First-principles data

HSE06 run on LiCuS (P4/nmm) finished: calculated band-gap energy = 2.56 eV [expt.: LiCuS (phase not stated): optical gap 2.5 eV (forbidden direct transition assumed, sputtered film, optical transmission and reflection)]
rSCAN run on Zr₂InC MAX phase, (0001)-plane biaxial strain: +1% finished: calculated band-gap energy = 0.00 eV